We ran r2SCAN+rVV10 on RbKPb2Sb2 [P3m1, No. 156] and found that its electron density of states mass is 0.99 m_e, its effective density of conduction states at 300 K is 2.5e+19 per cm³, its distance to the next conduction band is 0.07 eV, its hole mass is 0.36 m_e, its hole density of states mass is 1.2 m_e and its effective density of valence states at 300 K is 3.2e+19 per cm³.
When BiMnSe2I [C2/m, No. 12] is calculated with r2SCAN+rVV10, the electron density of states mass is 1.0 m_e, the effective density of conduction states at 300 K is 2.5e+19 per cm³, the distance to the next conduction band of its spin is 0.22 eV, the hole mass is 0.92 m_e, the hole density of states mass is 2.3 m_e and the effective density of valence states at 300 K is 8.6e+19 per cm³.
When K2LiFeH6 [P-3m1, No. 164] is calculated with r²SCAN, the electron density of states mass is 7.1 m_e, the effective density of conduction states at 300 K is 4.8e+20 per cm³, the distance to the next conduction band of its spin is 0.70 eV, the hole density of states mass is 24 m_e, the effective density of valence states at 300 K is 3e+21 per cm³ and the distance to the next valence band of its spin is 0.13 eV.
When BaCuCr2O8 [P-1, No. 2] is calculated with r²SCAN, the electron density of states mass is 9.4 m_e, the effective density of conduction states at 300 K is 7.2e+20 per cm³, the distance to the next conduction band of its spin is 0.99 eV, the distance to the conduction bottom of the other spin is 1.03 eV, the hole mass is 4.5 m_e and the hole density of states mass is 4.1 m_e.
We ran r2SCAN+rVV10 on TlAsO3 [P-31c, No. 163] and found that its electron density of states mass is 1.1 m_e, its effective density of conduction states at 300 K is 2.7e+19 per cm³, its distance to the next conduction band is 0.04 eV, its hole mass is 0.52 m_e, its hole density of states mass is 0.60 m_e and its effective density of valence states at 300 K is 1.2e+19 per cm³.
We ran r²SCAN on half-Heusler HfNiPb and found that its electron density of states mass is 1.6 m_e, its effective density of conduction states at 300 K is 5.3e+19 per cm³, its distance to the next conduction band is 1.79 eV, its hole mass is 0.62 m_e, its hole density of states mass is 2.0 m_e and its effective density of valence states at 300 K is 7.2e+19 per cm³.
We ran r2SCAN+rVV10 on K8Bi2Se [Immm, No. 71] and found that its electron density of states mass is 0.15 m_e, its effective density of conduction states at 300 K is 1.5e+18 per cm³, its distance to the next conduction band is 1.33 eV, its hole mass is 2.1 m_e, its hole density of states mass is 3.5 m_e and its effective density of valence states at 300 K is 1.6e+20 per cm³.
We ran r2SCAN+rVV10 on Cs2NaTl3Cl6 [C2/m, No. 12] and found that its electron density of states mass is 0.54 m_e, its effective density of conduction states at 300 K is 1e+19 per cm³, its distance to the next conduction band is 0.84 eV, its hole mass is 3.3 m_e, its hole density of states mass is 6.4 m_e and its effective density of valence states at 300 K is 4e+20 per cm³.
We ran r²SCAN on Tl2AuF8 [C2/m, No. 12] and found that its electron density of states mass is 0.43 m_e, its effective density of conduction states at 300 K is 7.1e+18 per cm³, its distance to the next conduction band of its spin is 1.27 eV, its hole mass is 27 m_e, its hole density of states mass is 16 m_e and its effective density of valence states at 300 K is 1.7e+21 per cm³.
We ran r²SCAN on Sm2Be2GeO7 [P-421m, No. 113] and found that its electron density of states mass is 0.52 m_e, its effective density of conduction states at 300 K is 9.5e+18 per cm³, its distance to the next conduction band is 0.65 eV, its hole mass is 15 m_e, its hole density of states mass is 19 m_e and its effective density of valence states at 300 K is 2.1e+21 per cm³.
When cesium hexachloroniobate(V) (CsNbCl6) [C2/c, No. 15] is calculated with r2SCAN+rVV10, the electron density of states mass is 6.8 m_e, the effective density of conduction states at 300 K is 4.4e+20 per cm³, the distance to the next conduction band is 0.00 eV, the hole mass is 8.0 m_e, the hole density of states mass is 13 m_e and the effective density of valence states at 300 K is 1.2e+21 per cm³.
When AcCuOsO6 [P1, No. 1] is calculated with r²SCAN, the electron density of states mass is 4.5 m_e, the effective density of conduction states at 300 K is 2.4e+20 per cm³, the distance to the next conduction band of its spin is 0.06 eV, the hole mass is 11 m_e, the hole density of states mass is 9.9 m_e and the effective density of valence states at 300 K is 7.8e+20 per cm³.
We ran r2SCAN+U on Ba3VO5 [I4/mcm, No. 140] and found that its electron density of states mass is 7.3 m_e, its effective density of conduction states at 300 K is 4.9e+20 per cm³, its distance to the next conduction band of its spin is 0.37 eV, its hole mass is 47 m_e, its hole density of states mass is 18 m_e and its effective density of valence states at 300 K is 1.9e+21 per cm³.
We ran r²SCAN on K2TiF6 [P-3m1] and found that its electron density of states mass is 28 m_e, its effective density of conduction states at 300 K is 3.7e+21 per cm³, its distance to the next conduction band is 0.00 eV, its hole mass is 11 m_e, its hole density of states mass is 28 m_e and its effective density of valence states at 300 K is 3.6e+21 per cm³.
When ZnIn2TeSe3 [P1, No. 1] is calculated with r2SCAN+rVV10, the electron density of states mass is 0.14 m_e, the effective density of conduction states at 300 K is 1.4e+18 per cm³, the distance to the next conduction band is 1.12 eV, the hole mass is 0.42 m_e, the hole density of states mass is 0.77 m_e and the effective density of valence states at 300 K is 1.7e+19 per cm³.
We ran r²SCAN on CsMg2P3O10 [Pbcn, No. 60] and found that its electron density of states mass is 0.50 m_e, its effective density of conduction states at 300 K is 9e+18 per cm³, its distance to the next conduction band is 0.85 eV, its hole mass is 7.3 m_e, its hole density of states mass is 6.1 m_e and its effective density of valence states at 300 K is 3.8e+20 per cm³.
When Sr4BiSbO [I4mm, No. 107] is calculated with r2SCAN+rVV10, the electron density of states mass is 0.31 m_e, the effective density of conduction states at 300 K is 4.3e+18 per cm³, the distance to the next conduction band is 0.30 eV, the hole mass is 0.42 m_e, the hole density of states mass is 0.98 m_e and the effective density of valence states at 300 K is 2.4e+19 per cm³.
We ran r2SCAN+U on CaCr(PO4)2 [C2/m] and found that its electron density of states mass is 1.6 m_e, its effective density of conduction states at 300 K is 4.9e+19 per cm³, its distance to the next conduction band of its spin is 2.89 eV, its distance to the conduction bottom of the other spin is 2.35 eV, its hole mass is 4.8 m_e and its hole density of states mass is 7.1 m_e.
When C15H13ClN2S [P-1, No. 2] is calculated with r2SCAN+rVV10, the electron density of states mass is 3.5 m_e, the effective density of conduction states at 300 K is 1.7e+20 per cm³, the distance to the next conduction band is 0.10 eV, the hole mass is 7.7 m_e, the hole density of states mass is 8.4 m_e and the effective density of valence states at 300 K is 6.1e+20 per cm³.
When Sm3Si2O6Cl5 [C2/m, No. 12] is calculated with r²SCAN, the electron density of states mass is 2.9 m_e, the effective density of conduction states at 300 K is 1.2e+20 per cm³, the distance to the next conduction band is 0.27 eV, the hole mass is 6.0 m_e, the hole density of states mass is 6.3 m_e and the effective density of valence states at 300 K is 4e+20 per cm³.
We ran r2SCAN+U on V3O5F [Pc, No. 7] and found that its electron density of states mass is 5.8 m_e, its effective density of conduction states at 300 K is 3.5e+20 per cm³, its distance to the next conduction band of its spin is 0.00 eV, its distance to the conduction bottom of the other spin is 1.04 eV, its hole mass is 14 m_e and its hole density of states mass is 12 m_e.
When C10H13CuN3O6 [P-1, No. 2] is calculated with r2SCAN+rVV10, the electron density of states mass is 18 m_e, the effective density of conduction states at 300 K is 1.9e+21 per cm³, the distance to the next conduction band of its spin is 0.78 eV, the hole density of states mass is 12 m_e, the effective density of valence states at 300 K is 1e+21 per cm³ and the distance to the next valence band of its spin is 0.09 eV.
We ran r²SCAN on strontium dicarbide (SrC2) [Immm, No. 71] and found that its electron density of states mass is 0.81 m_e, its effective density of conduction states at 300 K is 1.8e+19 per cm³, its distance to the next conduction band is 1.13 eV, its hole mass is 1.3 m_e, its hole density of states mass is 3.7 m_e and its effective density of valence states at 300 K is 1.8e+20 per cm³.
We ran r²SCAN on SrCuAs [P63/mmc, No. 194] and found that its electron density of states mass is 2.2 m_e, its effective density of conduction states at 300 K is 8e+19 per cm³, its distance to the next conduction band is 0.26 eV, its hole mass is 0.22 m_e, its hole density of states mass is 0.43 m_e and its effective density of valence states at 300 K is 7e+18 per cm³.